Formula & System & Functional & Remark & Emission FWHM at 300 K for electron capture in charge state 0 [eV] \\
\hline
beta-calcium tetraborate & N at the O position (NO), on the 4b lattice site at 0.23, 0.86, 0.66 & r2SCAN with HSE06 band edges & further charges may be stable & 1.04 \\
wolframite-type scandium tantalate & Ti at the Ta position (TiTa) & r2SCAN with HSE06 band edges & further charges may be stable & 0.70 \\